Q: What does HSE06+D3 give for Cd$_{5}$MnO$_{2}$H$_{2}$Cl$_{10}$ (No. 166)?
A: The cell volume V (hexagonal axes, 60 atoms) is 1231 Å³.

Q: What does DFT-PBEsol give for ZnBe$_{3}$O$_{3}$Se (No. 6)?
A: The unit-cell volume (Z = 1) is 86.81 Å³.

Q: What does DFT-HSE06 give for GaInBi2 (R3m)?
A: The cell volume V (hexagonal axes) is 423.0 Å³ and the number of atoms in the cell is 12.

Task: estimate the r²SCAN+D3(BJ) result for simple cubic phosphorus.
Answer: unit cell volume (1 atom) 14.10 Å³